Calculated properties

- Li2NiMn2TiO8 in C2/m: r2SCAN+U first-neighbor distance r(Mn–O) 1.90 Å, first-neighbor distance r(Li–O) 1.91 Å, first-neighbor distance r(Ti–O) 1.94 Å, first-neighbor distance r(Ni–O) 2.05 Å
- In₂SnTe in I4̄2d, #122: r2SCAN+rVV10 G-modulus 16.9 GPa, modulus of elasticity in tension 44.2 GPa, Poisson's coefficient ν 0.31, ρ_calc 5.51 g/cm3, bulk modulus under hydrostatic loading 38.7 GPa, universal elastic anisotropy (AU) 0.73